Simulation summary

## Al1 Ca1 H1 Si1 (space group P3m1), biaxially strained by -3% in the (0001) plane
PBEsol on HSE06 bands with spin–orbit coupling results
μ_h (300 K, directional average): 291.3 cm² V⁻¹ s⁻¹
average μ_h in the strain plane at 300 K: 327.1 cm² V⁻¹ s⁻¹
μ_h (300 K, perpendicular to the strained plane): 219.7 cm² V⁻¹ s⁻¹

## C1 Mo1 N1 Ta1 (space group P4/mmm)
DFT-PBEsol results
formation energy per atom: -0.49 eV/atom

## Cu2 Mo1 Ru1 (space group P4/mmm)
DFT (r2SCAN) results
elastic-constant Debye temperature T_D: 378.9 K

## C2 Hf2 N1 Zr1 (space group P-3m1)
DFT (r2SCAN) results
frequency of the lowest Γ-point optical mode (negative values denote imaginary frequencies): 98.63 cm^-1

## Hf9 N12 Sc2 (space group R-3m)
DFT (r2SCAN) results
formation energy per atom: -1.89 eV/atom

## cubic CsHgCl3
HSE06+D3 results
calculated minimum direct energy gap: 2.04 eV
D_calc: 4.99 g/cm^3
formation energy ΔE_cp relative to the most competing phases: 16 meV per atom

## Hf1 Sc2 Se4 (space group P2_1/m), wavelength: 633, thickness: 200
r²SCAN+rVV10, for the best-conducting or the mean polarisation results
lowest plasmon energy (best-conducting or mean polarization): 1.56 eV

## K2Co(SeO3)2 (space group C2/m)
r²SCAN+U results
remark: the magnetic order is undecided
net magnetization: 0.00 μB/atom

## Al1 Hg1 In1 Te4 (space group I-4)
DFT (r2SCAN) results
formation energy per atom: -0.45 eV/atom

## As4 In6 P1 Sb1 (space group Pm), neutral In on the As site (In_As) (site 1 of 4), 24-atom supercell, referenced to the pure elements
DFT-PBE results
remark: doubtful
formation energy E_f: 1.72 eV

## Ga1 In1 S2 (space group R3m), sheet, 1 layer thick
PET-OMAD-S+D3(BJ) (machine-learned potential) results
cleavage energy E_cl: 0.45 J/m2

## AgCuAl3 (space group P3m1)
DFT (r2SCAN) results
DOS within ~0.2 eV of E_F: 0.240 states/eV per atom

## ZrMnAl (space group Amm2)
DFT (r2SCAN) results
D_calc: 5.55 g/cm^3
cohesive energy per atom: 4.59 eV/atom
electronic DOS g(E_F): 0.56 per eV per atom

## EuB2S4 (space group I422)
r²SCAN+U, with Eu²⁺ and U = 5 eV results
electronic band gap from Hubbard-corrected r2SCAN with 4f states included: 1.97 eV

## Li2Co3NbO8 (space group P63mc)
r²SCAN+U results
net magnetization: 0.00 μB/atom

## antiperovskite K3AuO, biaxially strained by -0.5% in the (001) plane
MACE-MPA-0+D3(BJ) (machine-learned potential) results
energy relative to the unstrained structure: 0.241 meV per atom
average in-plane stress (tensile positive): -0.286 GPa

## Fe5Cl14 (space group P-1)
r²SCAN+rVV10 results
highest magnetic moment on any atom: 3.94 μB
J_s: 0.00 T
energy advantage of parallel spin alignment over the best alternative arrangement: -20 meV per magnetic atom

## Ga1 Ge1 P1 (space group Pmn2_1), gap: HSE06, wavelength: 589, thickness: 500
r²SCAN with independent particles and HSE06's gap, where absorption reaches 1 per μm results
remark: by direct transitions alone, 0.56 eV above the indirect gap
photon energy at which the absorption coefficient reaches 1 μm⁻¹: 1.99 eV

## Be1 Cd1 S1 Se1 (space group P3m1), (0001)-plane biaxial strain: -3.6%, cell clamped out of plane
HSE06@PBE results
calculated E_g (direct): 1.685 eV

## Ba2 O6 Pa1 Sc1 (space group Fm-3m)
DFT (r2SCAN) results
D_calc: 6.85 g/cm^3
formation energy ΔE_cp relative to the most competing phases: -64 meV per atom
cohesive energy per atom: 6.78 eV/atom

## B2 LuZn
anisotropic Eliashberg theory in PBEsol results
superconducting critical temperature T_c (anisotropic Migdal–Eliashberg): 0.6 K

## Lu3Y2Ge3 (space group P63/mcm)
DFT (r2SCAN) results
D_calc: 8.01 g/cm^3
formation energy ΔE_cp relative to the most competing phases: 20 meV per atom
cohesive energy per atom: 4.98 eV/atom
electronic DOS g(E_F): 0.45 per eV per atom

## B2 Ir5 La1 Pb1 (space group R-3m), ISPIN = 1
DFT (r2SCAN) results
volume per atom: 15.7 Å3/atom

## perovskite PrCoO3 (space group Pnma)
DFT (r2SCAN) results
D_calc: 7.56 g/cm^3
measured: density 7.575 g/cm³ (perovskite, from unit-cell volume)

## Au1 H2 P1 (space group P4_222), start: r²SCAN
GW (G₀W₀@r²SCAN) results
calculated electronic band gap: 1.63 eV

## Li6BeO4 (space group Fd-3m), temperature: 300, bands: hse06, carriers: holes, doping: 19
r²SCAN's bands fitted to HSE06's (with spin-orbit coupling) results
E_g used (HSE06+SOC): 6.85 eV

## LiScAuSi2 (space group I-4m2)
DFT (r2SCAN) results
volume per atom: 16.1 Å3/atom

## Ba1 Ge1 (space group Cmcm), lattice fixed to that of BaSi
DFT (r2SCAN) results
DOS within ~0.2 eV of E_F: 0.288 states/eV per atom

## ThCr2Si2-type LaCo2Si2 (space group I4/mmm)
DFT-PBEsol results
incompressibility: 132 GPa

## F3 Sb1 (space group Cmcm)
HSE06+D3 results
formation energy per atom: -2.25 eV/atom
measured: F3 Sb1 (Ama2): formation enthalpy -907 kJ/mol

## wurtzite MgSe (space group P63mc)
HSEsol results
net magnetization: 0.00 μB/atom

## C2 Nb1 Ta1 (space group P4/nmm)
revPBE results
DOS within ~0.2 eV of E_F: 0.341 states/eV per atom